DFT results

| Crystal | Space group | Functional | Remark | Result |
|---|---|---|---|---|
| SrMnZnAs | P4/nmm | HISS | doubtful | unit cell volume 203.5 Å³; number of formula units Z 2 |
| beta-PbO2 | - | PBEsol | - | unit cell volume (6 atoms) 85.29 Å³ |
| Sr2CoO3H | Immm | r2SCAN | - | unit cell volume (Z = 2) 170.1 Å³ |
| D022 TlPd3 | - | PBEsol | - | unit cell volume (Z = 2) 128.9 Å³ |
| zinc-blende CoN | - | PBE | - | unit cell volume 77.41 Å³; number of atoms in the cell 8 |
| BaSrTiSnO6 | F-43m | r2SCAN+rVV10 | - | unit cell volume (40 atoms) 517.2 Å³ |
| Y4ZrSi | P-1 | r2SCAN | - | unit cell volume (72 atoms) 2033 Å³; volume per atom 28.23 Å³ |
| WTa3 | Immm | EAM (force field) | - | unit cell volume (Z = 2) 138.7 Å³ |
| ZB InAs | - | PBEsol | - | unit cell volume (8 atoms) 225.7 Å³ |
| CuV2O6 | P-1 | PBEsol | - | unit cell volume 113.9 Å³; number of atoms in the cell 9; volume per atom 12.66 Å³ |
| Au3GaBi2 | I4/mmm | HSE06 | - | unit cell volume (Z = 2) 286.9 Å³; volume per atom 23.91 Å³ |
| GeSi9 | I-4 | WC | - | unit cell volume 411.4 Å³; number of formula units Z 2 |
| PtAsS | P213 | HSE06 | - | unit cell volume (Z = 4) 211.8 Å³ |
| Ti3Te4 | R-3 | r2SCAN | - | unit cell volume (hexagonal axes) 1208 Å³; number of atoms in the cell 42; volume per atom 28.77 Å³ |
| CdSnS3 | R-3 | r2SCAN+D3(BJ) | - | unit cell volume (hexagonal axes) 660.0 Å³; number of atoms in the cell 30 |
| Sb4S5 | P21 | r2SCAN+D3(BJ) | - | unit cell volume 526.7 Å³; number of atoms in the cell 18 |